Simulation summary

formula	space group	method	remark	result
spinel MoAg2O4	-	r2SCAN meta-GGA	-	unit cell volume 804.2 Å³; number of atoms in the cell 56
Zn4SiGe3As8	No. 5	SevenNet-l3i5 (machine-learned potential)	-	unit cell volume 749.6 Å³; number of formula units Z 2
TeSe	No. 1	r2SCAN meta-GGA	-	unit cell volume 194.1 Å³; number of formula units Z 3
Sc2CuKS4	No. 63	HSEsol	-	unit cell volume 628.8 Å³; number of atoms in the cell 32; volume per atom 19.65 Å³
ZrSc2Cs2Te6	No. 12	r2SCAN+rVV10	-	unit cell volume (22 atoms) 823.5 Å³
Al3In	No. 65	PET-OMat-S (machine-learned potential)	doubtful: it relaxed to a cell whose proportions differ from the given one's by over 8%	unit cell volume 154.5 Å³; number of formula units Z 2; volume per atom 19.31 Å³
PdCu4S4	No. 121	r2SCAN meta-GGA	-	unit cell volume (Z = 2) 303.3 Å³
ZrSb2	No. 140	HSE06 hybrid DFT	-	unit cell volume (Z = 4) 286.9 Å³
CuO	No. 131	GGA-PBE	-	unit cell volume 45.32 Å³; number of formula units Z 2
NbRuO4	No. 109	SevenNet-l3i5 (machine-learned potential)	-	unit cell volume 279.3 Å³; number of formula units Z 4
Cu5S4Te	Cm	GGA-PBEsol	-	unit cell volume 360.7 Å³; number of formula units Z 2; volume per atom 18.04 Å³
ordered SnCdSe1.5Te0.5	No. 47	GGA-PBE	-	unit cell volume 215.6 Å³; number of atoms in the cell 8